r2SCAN+rVV10 predicts that amorphous Si59C41 at 2.500 g/cm³ (remark: a learned potential made the glass; this method failed its lab check; its conductivities tend to be low) has an Allen–Feldman κ at 100 K of 0.447 W/m·K, an Allen–Feldman κ at 150 K of 0.679 W/m·K, an Allen–Feldman κ at 200 K of 0.832 W/m·K, an Allen–Feldman κ at 250 K of 0.933 W/m·K, an Allen–Feldman κ at 400 K of 1.08 W/m·K and an Allen–Feldman κ at 500 K of 1.12 W/m·K.
DD-RSH-CAM gives MgHg₂Zn₃Te₆ (P3m1, #156) (-3.6% uniaxial strain parallel to [0001]) a calculated minimum direct band gap of 1.479 eV.
DFT-r2SCAN gives CeAm₄N₅ (R-3m, #166) an orbital-resolved DOS at E_F for Ce 5d (eV⁻¹ per Ce atom) of 0.13, an orbital-resolved DOS at E_F for Ce 4f (eV⁻¹ per Ce atom) of 0.51, an orbital-resolved DOS at E_F for Am 6d (eV⁻¹ per Am atom) of 0.21, an orbital-resolved DOS at E_F for Am 5f (eV⁻¹ per Am atom) of 1.72 and an orbital-resolved DOS at E_F for N 2p (eV⁻¹ per N atom) of 0.14.
r2SCAN+rVV10 predicts that Ta2PdSe4S2 (C2/m) has an interband imaginary permittivity ε″ at 0.5 eV of 2.8, an interband imaginary permittivity ε″ at 0.75 eV of 2.6, an interband imaginary permittivity ε″ at 1 eV of 8.9, an interband imaginary permittivity ε″ at 1.25 eV of 5.2, an interband imaginary permittivity ε″ at 1.5 eV of 3.9 and an interband imaginary permittivity ε″ at 2 eV of 7.1.
DFT-r2SCAN gives MgAgAl3 (P-1) an interband imaginary permittivity ε″ at 3 eV of 10 and an interband imaginary permittivity ε″ at 5 eV of 2.0.
r2SCAN with spin–orbit coupling predicts that holes in Rb₂PbCr₂O₈ (R-3m, #166) (remark: The holes are so heavy that they may hop rather than move in bands, which the calculation assumes) has a maximum power factor divided by relaxation time at 300 K of 13 ×10¹⁰ W/(m K² s), a maximum power factor divided by relaxation time at 600 K of 15 ×10¹⁰ W/(m K² s) and a maximum power factor divided by relaxation time at 900 K of 15 ×10¹⁰ W/(m K² s).
DFT-r2SCAN gives the 2p core orbital of nickel in CuAl2-type Ta₂Ni (reference: NiAl, in space group 221) a binding energy E_B (E_F = 0) of 853.25 eV, a core-level shift of 0.45 eV, a ΔBE (initial-state contribution) of 0.69 eV and a screening contribution to the core-level shift of -0.24 eV.
r2SCAN+rVV10 with HSE06 band edges gives a vacancy on the strontium sublattice (VSr) in SrPTe₃ (P2₁/c, #14) (remark: further charges may be stable) a zero-phonon energy for electron capture at a centre of charge -1 of 1.16 eV, an E_rel (e⁻ capture at q = -1) of 0.51 eV, an average phonon energy for electron capture in charge state -1 of 17 meV, a S (Huang–Rhys, lower bound) for e⁻ capture at q = -1 of 30.9, a classical CC-diagram barrier to nonradiative electron trapping by a defect of charge -1 of 0.21 eV and a peak emission energy E_em for electron capture at charge -1 (if radiative) of 0.65 eV.